GGA-PBEsol predicts that B2 YZn in Pm-3m has a volume of the unit cell (2 atoms) of 43.63 Å³. GGA-PBEsol gives Fe2W2Ni in Cmmm a volume of the unit cell of 246.0 Å³ and a number of atoms in the cell of 20. r²SCAN predicts that Y5Ni2Pb in Cmcm has a volume of the unit cell of 809.6 Å³, a number of formula units Z of 4 and a volume per atom of 25.30 Å³. r2SCAN+rVV10 gives Ho5TeS4 in R-3m a volume of the unit cell (hexagonal axes) of 651.0 Å³ and a number of formula units Z of 3. r²SCAN predicts that RhPtAs in F-43m has a volume of the unit cell (Z = 4) of 193.4 Å³ and a volume per atom of 16.12 Å³. EAM (force field) gives TiMo5 in P4/mmm a volume of the unit cell (Z = 1) of 95.05 Å³. r²SCAN predicts that lithium nitrate (LiNO3) in P6_322 has a volume of the unit cell of 101.2 Å³, a number of formula units Z of 2 and a volume per atom of 10.12 Å³. r2SCAN+U predicts that Co4F15 in P2/m has a volume of the unit cell of 312.6 Å³ and a number of formula units Z of 1.